## tetragonal MgTiNi₂Sb₂ [I4̄2d]
r2SCAN results
remark: signs depend on the cell's orientation
piezoelectric strain coefficient (d14): -2.2 pC/N
piezoelectric strain coefficient (d36): -2.0 pC/N

## tetragonal CsRbCa₂As₂ [P4mm]
r2SCAN+rVV10 results
electron density of states mass: 0.26 m_e
effective density of conduction states at 300 K: 3.4e+18 per cm³
distance to the next conduction band: 0.31 eV
hole mass: 1.3 m_e
hole density of states mass: 1.5 m_e
effective density of valence states at 300 K: 4.8e+19 per cm³

## cubic CrIrAl₂ [Fm3̄m]
r2SCAN results
density: 9.01 g/cm³

## orthorhombic Ca₄PdZn₃ [Pmm2]
r2SCAN results
electrons per atom (filled shells, Pd 4d): 9.7
band centre from the Fermi level (filled shells, Pd 4d): -3.03 eV
electrons per atom (filled shells, Zn 3d): 10
band centre from the Fermi level (filled shells, Zn 3d): -7.37 eV

## chalcopyrite CuGaS2 [I-42d]
HSE06 with spin-orbit coupling where it matters, averaged at 300 K, over all directions results
mean hole mass in HSE06: 0.82 mₑ
experiment: hole mass 0.69 m_e (chalcopyrite)

## Ag2CdSiTeSe3 [Cm], self-trapped electron
r2SCAN+rVV10 results
remark: no self-trapped carrier was found
trapping energy: 0.00 eV

## tetragonal LiAlSiO₄ [I4̄]
r2SCAN results
hole self-trapping energy: 1.15 eV
depth of the self-trapped hole's level: 2.73 eV
depth of the level of a hole self-trapped on O: 2.73 eV

## tetragonal CaSn₂S₃ [I4/mmm], CB electrons
HSE06 + spin-orbit coupling results
highest power factor over relaxation time (300 K): 13 ×10¹⁰ W/(m K² s)
highest power factor over relaxation time (600 K): 24 ×10¹⁰ W/(m K² s)
highest power factor over relaxation time (900 K): 37 ×10¹⁰ W/(m K² s)

## monoclinic HI₃O₈ [P2₁/c]
r2SCAN+rVV10 shifted to the HSE06 gap results
refractive index at 589 nm (along b): 2.11
refractive index at 589 nm (at 17° from a): 2.24
refractive index at 589 nm (at 50° from c): 2.39

## CaTi4(PO4)6 [R-3]
r2SCAN results
electron density of states mass: 28 m_e
effective density of conduction states at 300 K: 3.7e+21 per cm³
distance to the next conduction band: 0.00 eV
hole mass: 17 m_e
hole density of states mass: 22 m_e
effective density of valence states at 300 K: 2.7e+21 per cm³

## tetragonal KYCu₂O₄ [P4/mmm], T = 600 K
r2SCAN results
median speed (heat carriers along the worst direction): 1.6 km/s
median lifetime (heat carriers along the worst direction): 3.4 ps

## CsIn2AcBr6 [R3]
r2SCAN+rVV10 results
electron density of states mass: 3.6 m_e
effective density of conduction states at 300 K: 1.7e+20 per cm³
distance to the next conduction band: 0.14 eV
hole mass: 3.0 m_e
hole density of states mass: 3.2 m_e
effective density of valence states at 300 K: 1.4e+20 per cm³

## RhAuSn4 [Pbam]
r2SCAN results
interband ε2 (3 eV): 19
interband ε2 (5 eV): 6.9

## tetragonal Y₂ScCu [P4mm]
HSE06 results
density of states within about 0.2 eV of the Fermi level: 0.934 states/eV per atom
mean Fermi velocity: 2.911 10⁵ m/s

## rhombohedral MnReF₆ [R3̄]
r2SCAN+U results
mean Bader charge (Mn): 1.71 e
mean Bader charge (Re): 2.57 e
mean Bader charge (F): -0.71 e

## Sr2TbAlSe5 [Cmc21], Tb on Sr's site, site 4a at 0 0.12 0.36
r2SCAN+rVV10 with HSE06 band edges results
remark: further charges may be stable; 4f levels left out
transition level above valence band (+1/0): 2.42 eV
transition level below conduction band (+1/0): 0.04 eV

## tetragonal MgC₂ [P4₂/mnm], (110) in-plane biaxial strain of +1.5%, no out-of-plane cell relaxation
evGW@r2SCAN results
calculated smallest direct gap: 5.727 eV

## monoclinic CaLa₂HfP₄ [P2/m]
r2SCAN results
shear modulus: 52.3 GPa
Young's modulus: 130 GPa
Poisson ratio: 0.24
density: 5.34 g/cm³
hydrostatic bulk modulus: 82.6 GPa
universal anisotropy index: 0.52

## tetragonal CaYZnIn [P4mm]
r2SCAN results
mean Bader basin volume (Ca): 15.4 Å³
mean Bader basin volume (Y): 18.3 Å³
mean Bader basin volume (Zn): 30.4 Å³
mean Bader basin volume (In): 37.5 Å³

## CeFe2GeO6 [C2/m]
r2SCAN+U results
field gradient Vzz (Fe): 13.7 ×10²¹ V/m²
field gradient's asymmetry (Fe): 0.23
field gradient Vzz (Ge): 5.84 ×10²¹ V/m²
field gradient's asymmetry (Ge): 0.03
quadrupole coupling size (Ge): 27.7 MHz
highest NQR line (Ge): 4.61 MHz

## cubic K₄Mg₃VF₁₂ [Im3̄m]
HSE06 results
calculated band gap: 4.16 eV

## Ti₂GaC(0001) on top of LiRhO₂(0001)
r2SCAN+rVV10 with HSE06 band edges results
remark: this method failed a lab check: a barrier's change between two metals on one substrate
electron barrier: 2.21 eV
hole barrier: 1.17 eV

## tetragonal MgGeAs₂ [I4̄2d]
r2SCANh results
volume: 24.5 Å³ per atom

## tetragonal TaRh₄Al₅ [P4/mmm]
HISS+SOC results
calculated band gap: 0.00 eV

## Ba2AlS4 [P-1]
r2SCAN+rVV10 shifted to the HSE06 gap results
refractive index at long wavelengths: 2.12
electronic permittivity: 4.50
refractive index at 589 nm: 2.19
birefringence at long wavelengths: 0.062
birefringence at 589 nm: 0.065
Abbe number: 21

## SrMg2Cu2 [I4/mmm]
MS2 results
density of states within about 0.2 eV of the Fermi level: 0.542 states/eV per atom

## ScPt2In7 [I4/mmm]
r2SCAN results
remark: metallic, and in good metals electrons carry most of the heat
bulk over shear modulus: 2.47
longitudinal sound speed: 3.79 km/s
transverse sound speed: 1.95 km/s
mean sound speed: 2.18 km/s
Debye temperature: 231 K
minimum lattice thermal conductivity: 0.54 W/(m K)

## tetragonal In₄GeSb₂Po [I4̄2m]
r2SCAN+rVV10 results
states at the Fermi level per eV per atom of its element (In 5s): 0.00
states at the Fermi level per eV per atom of its element (In 5p): 0.001
states at the Fermi level per eV per atom of its element (Ge 4s): 0.00
states at the Fermi level per eV per atom of its element (Ge 4p): 0.003
states at the Fermi level per eV per atom of its element (Sb 5s): 0.00
states at the Fermi level per eV per atom of its element (Sb 5p): 0.003

## orthorhombic VB [Pnma]
SCAN+rVV10 results
density of states within about 0.4 eV of the Fermi level: 0.277 states/eV per atom

## monoclinic MnVO₄ [Pc]
r2SCAN+U results
calculated band gap: 0.58 eV

## monoclinic Y₃Co₂Si₄ [C2/m]
r2SCAN results
elastic constant (C46): 1.2 GPa

## monoclinic RaBe(AsO₄)F(010) [Cc]
r2SCAN+rVV10 results
surface semilocal electron affinity: 2.45 eV
surface semilocal ionisation energy: 7.69 eV